| Crystal | Space group | Case | Theory | Remark | Result |
|---|---|---|---|---|---|
| ordered InAs0.875P0.125 | F-43m, cubic | As vacancy (VAs), site 4a at 0 0 0 | DD-RSH-CAM | further charges may be stable | (+3/+1) defect level above the top of the valence band 0.06 eV; (+3/+1) defect level below the bottom of the conduction band 0.52 eV; (+1/0) defect level above the top of the valence band 0.58 eV; (+1/0) defect level below the bottom of the conduction band 0.00 eV |
| clinoenstatite (magnesium metasilicate) | P21/c, monoclinic | P substitutional on Si (PSi), site 4e at 0.05 0.16 0.82 | r2SCAN with HSE06 band edges | - | (+1/-1) defect level above the top of the valence band 4.88 eV; (+1/-1) defect level below the bottom of the conduction band 1.85 eV |
| Ba3As14 | P21/c, monoclinic | C substitutional on As (CAs), site 4e at 0.29 0.5 0.19 | r2SCAN+rVV10 with HSE06 band edges | further charges may be stable | (+3/+1) defect level above the top of the valence band 0.10 eV; (+3/+1) defect level below the bottom of the conduction band 1.66 eV; (+1/-1) defect level above the top of the valence band 0.60 eV; (+1/-1) defect level below the bottom of the conduction band 1.16 eV |
| OII-hafnium oxide | - | O vacancy (VO), site 4c at 0.48 0.25 0.84 | r2SCAN with HSE06 band edges | further charges may be stable | (+2/+1) defect level above the top of the valence band 3.63 eV; (+2/+1) defect level below the bottom of the conduction band 1.35 eV; (+1/0) defect level above the top of the valence band 3.66 eV; (+1/0) defect level below the bottom of the conduction band 1.32 eV |